Calculated properties

compound & symmetry & method & D_calc [g/cm^3] & energy above the lowest-energy combination of other phases [meV per atom] & cohesive energy [eV/atom] & DOS at the Fermi level [per eV per atom] \\
\hline
Hf12Ba5N18 & P-31m, no. 162 & r2SCAN & 10.10 & 21 & 6.63 & 0.11 \\